SG4 run on SnGe12Si3 (space group P3m1, no. 156), V_Ge^0 center (site 11 of 12), 64-atom host supercell finished: calculated gap between the highest occupied and lowest unoccupied levels = 0.000 eV
HSE06 run on Sn7Si5 (space group Pm, no. 6), P_Si center (site 4 of 5), 1 of 10 replaced finished: calculated gap between the highest occupied and lowest unoccupied levels = 0.000 eV
PBEsol run on FeAgS2 (space group I-42d, no. 122) finished: calculated gap between the highest occupied and lowest unoccupied levels = 0.000 eV
MS1 run on stannite ZnCu2GeTe4, Co_Cu center, 1 of 8 replaced (remark: doubtful: the moment doesn't fit the electron count, so bands are partly filled on this k-mesh) finished: calculated gap between the highest occupied and lowest unoccupied levels = 0.000 eV
r2SCAN run on Nb6Mg3O11 (space group P-3m1, no. 164), B_O center (next to 1 Mg and 3 Nb), 1 of 22 replaced finished: calculated gap between the highest occupied and lowest unoccupied levels = 0.000 eV
vdW-DF3-opt1 run on B1 YN, Se_N center, 1 of 27 replaced finished: calculated gap between the highest occupied and lowest unoccupied levels = 0.000 eV
r²SCAN+D3(BJ)-ATM+SOC run on HgGeSb2 (space group I-42d, no. 122) finished: calculated gap between the highest occupied and lowest unoccupied levels = 0.000 eV
HSEsol run on Al2In4P5As (space group Pmm2, no. 25), Pb_Al center (site 1 of 2), 1 of 4 replaced finished: calculated gap between the highest occupied and lowest unoccupied levels = 0.000 eV
r²SCAN+D3(BJ)-ATM run on stannite-type SnZnCu2Se4, Ru_Cu center, 1 of 8 replaced (remark: doubtful: the moment doesn't fit the electron count, so bands are partly filled on this k-mesh) finished: calculated gap between the highest occupied and lowest unoccupied levels = 0.000 eV
PBEsol run on Al4P2AsSb (space group P3m1, no. 156), V_Al^0 center (next to 1 As and 3 Sb), 72-atom host supercell finished: calculated gap between the highest occupied and lowest unoccupied levels = 0.000 eV
HSE06 run on Al3GaIn4N8 (space group Cm, no. 8), V_In^0 center (site 4 of 4), 32-atom host supercell (remark: doubtful: the moment doesn't fit the electron count, so bands are partly filled on this k-mesh) finished: calculated gap between the highest occupied and lowest unoccupied levels = 0.000 eV, net spin magnetic moment per cell = 2 μ_B, largest on-site spin moment = 0.679 μ_B
r2SCAN run on MgGa2SnO6 (space group P-3m1), neutral Ga-on-Mg antisite, 40-atom cell finished: calculated gap between the highest occupied and lowest unoccupied levels = 0.000 eV
HSE12s run on AlGa3As4 (space group R3m, no. 160), Pb_Al center (site 2 of 2), 1 of 6 replaced finished: calculated gap between the highest occupied and lowest unoccupied levels = 0.000 eV
HSE06 run on Sr2LuBiO6 (space group C2/m), neutral Sr interstitial, 30-atom cell finished: calculated gap between the highest occupied and lowest unoccupied levels = 1.817 eV
PBEsol run on BSi2P (space group I-42d, no. 122), Sn_P center, 1 of 16 replaced finished: calculated gap between the highest occupied and lowest unoccupied levels = 0.000 eV
HSE12 run on PdGeSe4, V_Se^0 center (next to 2 Ge and 1 Pd) in a sheet, 36-atom host supercell finished: calculated gap between the highest occupied and lowest unoccupied levels = 0.848 eV
HISS run on Sb4Te3 (space group R-3m, no. 166) finished: calculated gap between the highest occupied and lowest unoccupied levels = 0.109 eV